{"formula": "Pd2GeS4", "sg": "#129", "xc": "r2SCAN+rVV10", "total magnetic moment [μB per formula unit]": 0.00}
{"formula": "Sc2Ni3PtSi4", "sg": "#115", "xc": "r2SCAN", "total spin moment [μB per formula unit]": 0.00}
{"formula": "Fe2CoPd", "sg": "#123", "xc": "PBEsol", "remark": "another spin order may be lower", "net magnetic moment [μB per formula unit]": 7.58}
{"formula": "La3Al2Si3", "sg": "#63", "xc": "r2SCAN", "total spin moment [μB/formula unit]": 0.52}